Computed values

Formula	Space group	Case	Method	Remark	Result
tetragonal intermetallic Sr2MgAu4Sn3	P-4m2, No. 115	-	DFT-r2SCAN	-	formation energy -0.64 eV/atom
Sr2Au	I4/mmm	-	r2SCAN+SOC	-	mean Fermi velocity 4.222 10⁵ m/s
tetragonal intermetallic Rh2PdZn9	P4/mmm, No. 123	-	DFT-r2SCAN	-	resistivity times mean free path along worst axis 13.9 ×10⁻¹⁶ Ω m²
monoclinic Nd3O3(PO4)	C2/m, No. 12	-	DFT-r2SCAN	4f levels left out	computed least direct gap 4.61 eV
cubic ordered In0.875Ga0.125P	F-43m, No. 216	-	r2SCAN+rVV10	-	highest phonon frequency 357 cm-1; highest longitudinal phonon frequency at gamma 350 cm-1; mean phonon frequency 212 cm-1; Debye temperature of the mean phonon frequency 407 K; widest phonon gap 107 cm-1; zero point energy 39.4 meV/atom
cubic sodium tin sulfide (Na2Sn2S3)	I2_13, No. 199	(110) surface plane	DFT-r2SCAN	-	surface energy 0.33 J/m2
orthorhombic intermetallic Pd3Pt3Zn2	Pmmm, No. 47	-	DFT-r2SCAN	-	states at Fermi level with spin-orbit coupling 1.00 per eV per atom
w-aluminum nitride	-	vacancy–Zr defect pair (VN–ZrAl)	DFT-HSE06	-	net spin moment (charge +3) 1 μB; net spin moment (charge +2) 0 μB; net spin moment (charge +1) 1 μB; net spin moment (charge 0) 2 μB; net spin moment (charge -1) 1 μB; net spin moment (charge -2) 0 μB
rhombohedral mercury phosphide (HgP2)	R3m, No. 160	valence-band holes	HSE06 + SOC	-	Seebeck coefficient at 900 K (doping 1e+18 per cm³) -167 μV/K; Seebeck coefficient at 900 K (doping 1e+19 per cm³) 269 μV/K; Seebeck coefficient at 900 K (doping 1e+20 per cm³) 384 μV/K; Seebeck coefficient at 900 K (doping 1e+21 per cm³) 186 μV/K
orthorhombic intermetallic AgRuGa	Pmmm, No. 47	-	SevenNet-l3i5 (machine-learned potential)	-	volume 19.2 Å³/atom
rhombohedral Zr2Hf2C3N	R-3m, No. 166	-	SevenNet-l3i5 (machine-learned potential)	without LO-TO splitting	highest zone-center phonon frequency 637 cm-1
triclinic C12H14Cl6N2Pu	P-1, No. 2	-	r2SCAN+rVV10	-	magnetisation 0.10 T
orthorhombic intermetallic Ca2Pt	Pnma, No. 62	-	DFT-r2SCAN	-	shear modulus 17 GPa; Young's modulus 47 GPa
perovskite CoInO3	Pnma, No. 62	-	r2SCAN+U shifted to the HSE06 gap	-	refractive index at 589 nm (along a) 2.51; refractive index at 589 nm (along b) 2.49; refractive index at 589 nm (along c) 2.46
orthorhombic Ag2GeSeS2	Cmc2_1, No. 36	-	DFT-r2SCAN	signs depend on the cell's orientation	ions' part of the Pockels coefficient (r33) -2.18 pm/V; ions' part of the Pockels coefficient (r51) 2.79 pm/V; ions' part of the Pockels coefficient (r13) 1.43 pm/V; ions' part of the Pockels coefficient (r23) 1.15 pm/V; ions' part of the Pockels coefficient (r42) 0.98 pm/V
monoclinic silver scandium ruthenium oxide (Ag2ScRuO5)	P2/c, No. 13	-	DFT-r2SCAN	-	largest atomic moment 1.47 μB; magnetisation 0.00 T
WMnPt4	P4/mmm	-	DFT-r2SCAN	-	mean Bader basin volume (W) 12.8 Å³; mean Bader basin volume (Mn) 9.9 Å³; mean Bader basin volume (Pt) 16.9 Å³
monoclinic lithium gadolinium ruthenium oxide (LiGd2RuO6)	P2_1/c, No. 14	-	DFT-r2SCAN	-	electron density of states mass 5.9 m_e; effective density of conduction states at 300 K 3.6e+20 per cm³; distance to the next conduction band of its spin 0.00 eV; hole mass 5.0 m_e; hole density of states mass 8.2 m_e; effective density of valence states at 300 K 5.9e+20 per cm³
ScAl7N8	Cm	C on N's site, site 4b at 0.03 0.26 0.18	r2SCAN with HSE06 band edges	further charges may be stable	emission width at 300 K (electron capture at charge 0) 0.56 eV
39.5MgO–19.1Al2O3–33.1SiO2–8.3B2O3 glass (mol%)	-	-	DFT-r2SCAN	a learned potential made the glass	static dielectric constant 7.234
hexagonal CdO (cadmium(II) oxide)	P6_3mc, No. 186	-	DFT-r2SCAN	-	vibrational free energy (50 K) 46 meV/atom; vibrational free energy (100 K) 42 meV/atom; vibrational free energy (200 K) 25 meV/atom; vibrational free energy (298 K) -1 meV/atom; vibrational free energy (600 K) -121 meV/atom; vibrational free energy (1000 K) -337 meV/atom
triclinic sodium hafnium chloride (NaHfCl14)	P1, No. 1	-	r2SCAN+rVV10	-	effective density of valence states at 300 K 7.7e+20 per cm³; distance to the next valence band of its spin 0.01 eV; distance to the valence top of the other spin 0.02 eV
monoclinic calcium cerium hafnium phosphide (Ca3Ce2HfP6)	C2/m, No. 12	-	r2SCAN shifted to the HSE06 gap	-	refractive index at long wavelengths 3.64; electronic permittivity 13.3; refractive index at 589 nm 4.27; birefringence at long wavelengths 0.428; birefringence at 589 nm 1.587; onset of direct absorption at 1 per μm 1.45 eV
Cs2InF5	P4/mmm	-	HSE06+BSE	-	binding energy of the lowest direct exciton 2.255 eV; energy of the lowest bright exciton 5.204 eV; refractive index at 589 nm with excitons 1.537
tetragonal Cs2Rb2OI2	I4/mmm, No. 139	-	r2SCAN+rVV10	-	energy above hull 0.0 meV/atom; cohesive energy 2.82 eV/atom; density 4.01 g/cm³; formation energy with spin-orbit coupling -1.536 eV/atom
Cd2HgZnTe4	P3m1	+6.75% shear strain between [0001] and [11-20]	DFT-r2SCAN	-	lowest optical phonon at the zone centre (negative if imaginary) 18.85 cm⁻¹
AgCuHgSnS4	I-4	-	HSE06 + SOC	-	hole mass in the heaviest direction 0.93 m_e; hole density of states mass 1.3 m_e; effective density of valence states at 300 K 3.5e+19 per cm³
rhombohedral FrSbO3	R-3, No. 148	-	r2SCAN+rVV10	-	gap slope with pressure 175 meV/GPa; computed gap slope with log volume -2.16 eV; computed least direct gap slope with log volume -1.93 eV; hydrostatic bulk modulus 12.4 GPa
Sc4Pd2AgGa	R-3m	-	DFT-r2SCAN	-	shear modulus 37.6 GPa; Young's modulus 101 GPa; Poisson ratio 0.34; density 6.35 g/cm³; hydrostatic bulk modulus 104 GPa; universal anisotropy index 0.44
Eu2ZnP2	Cmc21	-	DFT-r2SCAN	-	nearest neighbours (Zn–P) 2.43 Å; nearest neighbours (Eu–P) 2.86 Å
triclinic CoSb2F12 (cobalt(II) hexafluoroantimonate)	P-1, No. 2	-	r2SCAN+U+rVV10	-	net magnetic moment 0.00 μB/atom
rhombohedral sodium lithium iron hydride (NaLi3FeH6)	R-3m, No. 166	-	DFT-r2SCAN	-	distance to the next valence band 0.11 eV